First-principles data

1. orthorhombic chromium iron cobalt boride CrFeCo2B2 (Fmm2, No. 42): PBE density 7.70 g/cm³, energy above competing phases 60 meV/atom, cohesive energy 5.54 eV/atom, states at Fermi level 0.75 per eV per atom
2. H2Si2O3 (I213): r2SCAN density 1.13 g/cm³, energy above competing phases 36 meV/atom, cohesive energy 5.13 eV/atom; vs experiment: H2Si2O3 (R-3): density 1.88 g/cm³ (293 K)
3. L12 Ru3Nb (Pm-3m, No. 221): r2SCAN density 11.33 g/cm³, cohesive energy 6.48 eV/atom, states at Fermi level 1.03 per eV per atom
4. Li3UN3 (P-31m): PBE density 6.05 g/cm³, energy above competing phases 162 meV/atom, cohesive energy 4.70 eV/atom